First-principles data

formula, space group, system, method, remark, result
Ag₂B₂TeSe₃, No. 5, -, r2SCAN meta-GGA, -, mh* (harmonic average over directions) 0.287 m₀; maximum phonon frequency at Γ (simulation cell) 576.2 cm⁻¹
P6₃/mmc Mg(0001) on top of P6₃22 SrTa₄O₁₁(101̄2), -, -, r²SCAN+rVV10, this method failed a lab check: work of separation, W_sep 1.18 J m⁻²
AgInSnS4, Imma, at 300 K, r2SCAN meta-GGA, -, lattice thermal conductivity along the a axis within a single 100 nm grain 1.6 W/(m·K); lattice contribution to the thermal conductivity along b within one grain of size 100 nm 1.3 W/(m·K); phonon thermal conductivity in the c direction inside one 100 nm grain 1.4 W/(m·K)
Bi₃SnLa₈Te₄, No. 166, -, r²SCAN+rVV10, -, modulus of elasticity in shear 30.4 GPa; Young's modulus (Y) 77.2 GPa; ν 0.27; density 7.01 g/cm3; bulk modulus B 55.5 GPa; universal anisotropy index A^U 2.1